Simulation summary

Q: What does HSE06 give for TiNiIrAl [No. 216]?
A: The computed band gap is 1.22 eV.

Q: What does r²SCAN with HSE06 band edges give for the Nᵢ defect in ferroelectric lithium tantalate?
A: The transition level above valence band (+5/+4) is 1.14 eV, the transition level below conduction band (+5/+4) is 4.25 eV, the transition level above valence band (+4/+3) is 1.44 eV, the transition level below conduction band (+4/+3) is 3.94 eV, the transition level above valence band (0/-1) is 3.31 eV and the transition level below conduction band (0/-1) is 2.08 eV.

Task: estimate the r2SCAN result for Y₃Ga₅HfO₁₄ [No. 150].
Answer: gap slope with pressure 33.6 meV/GPa, computed gap slope with log volume -4.89 eV, computed least direct gap slope with log volume -4.92 eV and hydrostatic bulk modulus 145 GPa

Task: estimate the r²SCAN with HSE06 band edges result for the Oᵢ defect in Bi₇Ta₃O₁₈ [No. 1] (remark: further charges may be stable).
Answer: transition level above valence band (0/-2) 1.18 eV and transition level below conduction band (0/-2) 2.49 eV

Task: estimate the r²SCAN+rVV10 result for Cd₃TeSe₂ [No. 9] (temperature: 300).
Answer: lattice thermal conductivity in its best direction at 300 K by the Boltzmann equation in r2SCAN 3.34 W/(m K), mean lattice thermal conductivity with one isotope of each element at 300 K by the Boltzmann equation in r2SCAN 3.21 W/(m K), share of the heat-carrying phonons' scattering that is by four-phonon collisions at 300 K by the Boltzmann equation in r2SCAN 30.2 %, free path beyond which half of the heat is carried at 300 K by the Boltzmann equation in r2SCAN 112.4 nm, lattice thermal conductivity along a at 300 K by the Boltzmann equation in r2SCAN 3.32 W/(m K) and lattice thermal conductivity along b at 300 K by the Boltzmann equation in r2SCAN 3.05 W/(m K)

Q: What does rev-vdW-DF2 give for NaHSe (sodium hydrogen selenide) [No. 40]?
A: The density is 2.526 g/cm³, the mean distance to the nearest neighbour is 1.973 Å, the lattice constant a is 7.893 Å, the lattice constant b is 7.362 Å, the lattice constant c is 4.660 Å and the shortest distance from Na to another atom is 2.935 Å.

Q: What does r2SCAN give for TiPd2Cu [Pmmn]?
A: The interband ε2 (3 eV) is 22 and the interband ε2 (5 eV) is 7.1.

Task: estimate the r2SCAN result for Sc₄RuZn₃ [No. 123].
Answer: shear modulus 54.2 GPa, Young's modulus 136 GPa, Poisson ratio 0.26, density 5.51 g/cm³, hydrostatic bulk modulus 94.3 GPa and universal anisotropy index 0.41

Task: estimate the r2SCAN result for Sr₃CaSc₃In₄GaO₁₆ [No. 6].
Answer: density 5.79 g/cm³, energy above competing phases 34 meV/atom and cohesive energy 5.52 eV/atom

Task: estimate the RPBE result for Heusler Ni₂ZrSn.
Answer: formation energy -0.47 eV per atom

Q: What does r2SCAN give for Zr₂Zn₂In [No. 127]?
A: The electrons per atom (filled shells, In 5p) is 2.7 and the band centre from the Fermi level (filled shells, In 5p) is -2.93 eV.

Q: What does r²SCAN+SOC give for holes in Ba4VN4 [P-1] (remark: The undoped crystal's own electrons and holes change the coefficient by 10 μV/K or more up to 10¹⁹ per cm³ at 300 K, up to 10²⁰ at 600 K and up to 10²⁰ at 900 K, and the second set's often at heavier doping and lower temperature too. Those values, of which some even have their sign reversed, hang on the gap, and on giving electrons and holes the same relaxation time. r2SCAN usually makes a gap too narrow. HSE06 gives these bands a gap of 0.36 eV)?
A: The Seebeck coefficient at 600 K (doping 1e+18 per cm³) is -10 μV/K, the Seebeck coefficient at 600 K (doping 1e+19 per cm³) is 16 μV/K, the Seebeck coefficient at 600 K (doping 1e+20 per cm³) is 161 μV/K and the Seebeck coefficient at 600 K (doping 1e+21 per cm³) is 61 μV/K.

Q: What does r2SCAN give for Y₅Bi₄Se (100) [No. 87] (19.4 Å slab)?
A: The mean distance to the nearest neighbour is 3.018 Å, the distance between the film's outermost nuclei is 19.18 Å and the shortest distance between two atoms is 2.950 Å.

Task: estimate the PBEsol result for Fe₄Ir [No. 87] (biaxial ε_∥ = +2.4%, (100) plane).
Answer: lattice constant c 2.903 Å, density 11.42 g/cm³, mean distance to the nearest neighbour 2.455 Å, shortest distance from Ir to its first shell of neighbours 2.535 Å, longest distance from Ir to its first shell of neighbours 2.903 Å and strain normal to the (100) plane -2.202 %

Task: estimate the HSE06 result for CaLiIn5 [P4/mmm].
Answer: computed band gap 0.00 eV

Task: estimate the r2SCAN result for YNi₂Si₃ [No. 139].
Answer: width of hyperbolic range 0.00 eV and mean interband ε2 from 800 to 2500 nm 29

Task: estimate the r2SCAN result for Ba₂CaB₂Se₂S₄ [No. 2].
Answer: volume 25.4 Å³ per atom

Task: estimate the r2SCAN result for the 121Sb Mössbauer effect in Sc₆Sb₂P [No. 189].
Answer: isomer shift against InSb (Sb) 1.96 mm/s, quadrupole coupling (Sb) 0.46 mm/s, field gradient Vzz (Sb) -1.04 ×10²¹ V/m² and field gradient's asymmetry (Sb) 0.28

Q: What does r2SCAN give for FePt4Ag [P4/mmm]?
A: The bulk modulus is 214 GPa.

Q: What does r2SCAN give for Sc₄TaN₅ [No. 71]?
A: The bulk modulus is 242 GPa.

Q: What does r²SCAN+rVV10 give for Pt2S3 [R-3m] (at 300 K)?
A: The frequency below which heat is carried in 100 nm grains (50%) is 90 cm-1 and the frequency below which heat is carried in 100 nm grains (90%) is 150 cm-1.

Q: What does HSE06 give for La₂MgO₄ (001) [No. 64] (top layer a half layer of O, then O, from the bulk band edges)?
A: The surface electron affinity is 2.02 eV.

Task: estimate the r2SCAN result for Ca3MgAu4 [P4/mmm].
Answer: reflectance (450 nm) 57 %, reflectance (550 nm) 62 %, reflectance (633 nm) 64 % and reflectance (650 nm) 64 %

Task: estimate the r2SCAN result for a dilute Sn solute in TiRe [Pm-3m] (remark: it replaces Re).
Answer: heat of solution at saturation -0.14 eV and change of volume 7.0 Å³ per solute atom